DFT-HSE06 predicts that a Pb-on-Si substitution (PbSi) in full-Heusler ZrFe2Si (substituted fraction x = 1/8) has a calculated widest gap near the Fermi level of 1.955 eV and a calculated gap between filled and empty levels of 1.955 eV.
r2SCAN+rVV10 gives Rb2TiTeSeS (C2/m, #12) an energy above hull of 63 meV/atom, a cohesive energy of 3.84 eV/atom, a density of 3.60 g/cm³ and a formation energy with spin-orbit coupling of -1.366 eV/atom.
r2SCAN+rVV10 gives Fr2Li3Br5 (C2/m) a calculated band gap of 4.8 eV.
DFT-r2SCAN gives the Sr-Pd-Al compound SrPd2Al (P6_3/mmc, #194) an electrons per atom (filled shells, Pd 4d) of 9.5, a band centre from the Fermi level (filled shells, Pd 4d) of -3.17 eV, an electrons per atom (filled shells, Al 3p) of 2.3 and a band centre from the Fermi level (filled shells, Al 3p) of -2.79 eV.
DFT-r2SCAN gives double perovskite Sr2MgOsO6 a mean interband ε2 from 800 to 2500 nm of 0.32.
DFT-HSE06 gives NaCaB5O9 (P2_1/c, #14) a calculated least direct gap of 7.28 eV and a calculated band gap with spin-orbit coupling of 7.28 eV.
vdW-DF2 predicts that a (110) surface slab of Ti-Au-Zn compound TiAuZn2 (about 9 Å thick, with cadmium in place of the outermost zinc) has a work function of 4.8 eV.
DFT-r2SCAN predicts that EuSb2O6 (P-31m) has a largest spin moment within a sphere of 6.63 μB.
r2SCAN with HSE06 band edges predicts that a Ni-on-Rh substitution (NiRh) in zinc rhodium fluoride ZnRhF5 (C2/c, #15) (under the most favorable growth conditions for the defect) (remark: further charges may be stable) has a formation energy with Fermi level at valence band top (charge -1) of 1.19 eV.
DFT-r2SCAN gives the Zr-Nb-Al compound ZrNbAl2 (P4/mmm, #123) a quadrupole coupling size (Nb) of 38.3 MHz, a highest NQR line (Nb) of 6.38 MHz, a field gradient Vzz (Al) of -2.77 ×10²¹ V/m², a field gradient's asymmetry (Al) of 0.08, a quadrupole coupling size (Al) of 9.82 MHz and a highest NQR line (Al) of 2.94 MHz.
DFT-r2SCAN predicts that Ti10Sb6P (P-31m, #162) has a calculated band gap of 0.0 eV.
r2SCAN with HSE06 band edges gives a W-on-Ta substitution (WTa) in silver tantalum sulfide Ag7TaS6 (Pc, #7) (remark: further charges may be stable) a zero phonon line (hole capture at charge 0) of 1.24 eV, a relaxation energy (hole capture at charge 0) of 0.20 eV, a mean phonon energy (hole capture at charge 0) of 32 meV, a lower bound on the Huang Rhys factor (hole capture at charge 0) of 6.4, a classical barrier to nonradiative capture (hole capture at charge 0) of 1.31 eV and an emission peak if radiative (hole capture at charge 0) of 1.04 eV.
DFT-r2SCAN predicts that the (101) facet of Mg-Zr-Ni-Bi compound MgZrNi2Bi2 (I-42d, #122) (terminated by MgBi over Ni, from the bulk band edges) has a surface ionization energy of 4.0 eV.
DFT-r2SCAN predicts that the (010) facet of barium yttrium copper sulfide Ba2YCu5S6 (C2/m, #12) (terminated by Ba2YCu5S6 over Ba2YCu5S6) has a tensile surface stress averaged over directions of 0.7 N/m.
PET-OMat-S (machine-learned potential) gives Sn3SeTe2 (P3m1, #156) (P3m1 ordered phase, 33% dissimilar pairs) a volume of 31 Å³ per atom.
DFT-r2SCAN gives the scandium gallium carbide Sc8GaC4 (I4/m, #87) a site moments (Ga) of -0.08 μB and a site moments (C) of -0.03 μB.